DFT results

Cs8AmO6 [R-3] | r2SCAN+rVV10 | Vzz(O): 2.55 ×10²¹ V/m² | asymmetry parameter of the electric field gradient at O: 0.17 | absolute value of eQV_zz/h at the oxygen nucleus: 1.58 MHz | O NQR frequency ν_NQR (highest line): 0.471 MHz
Ag(XeF2)2(PF6) [I4/mcm] | r2SCAN+rVV10 | Vzz(Ag): 1.98 ×10²¹ V/m² | asymmetry parameter of the electric field gradient at Ag: 0.02 | Vzz(P): -0.011 ×10²¹ V/m² | asymmetry parameter of the electric field gradient at P: 0.00 | Vzz(Xe): 236 ×10²¹ V/m² | asymmetry parameter of the electric field gradient at Xe: 0.00